Calculated properties

Calculations on Mg2AlSiSe4 in P-3m1 with HSE yield a magnetic moment per formula unit of 0.00 μB.